{"compound": "TlNiAtO6", "space_group": "P312", "method": "r²SCAN+U", "N(E_F) with SOC [per eV per atom]": 0.12}
{"compound": "VB4", "space_group": "Immm", "method": "PET-OMat-S (machine-learned potential)", "lowest zone-center optical phonon frequency (negative if imaginary) [cm⁻¹]": 417.4}